First-principles data

With DFT (PBEsol), we obtain for cubic Hf$_{6}$IrPt in Pm$\bar{3}$ a unit cell volume (Z = 1) of 149.9 Å³ and a volume per atom of 18.74 Å³.
Calculations on rhombohedral RbBaF$_{3}$ in R3c with PBE0+SOC yield a unit cell volume (hexagonal axes, 30 atoms) of 716.9 Å³.
With DFT (PBEsol), we obtain for monoclinic In$_{3}$Ga$_{2}$AlSb$_{6}$ in Cm a volume of the conventional unit cell (24 atoms) of 760.5 Å³.
With DFT (PBE), we obtain for orthorhombic In$_{4}$Ga$_{2}$PNAs$_{4}$ in C222 a volume of the conventional unit cell of 588.0 Å³ and a number of formula units Z of 2.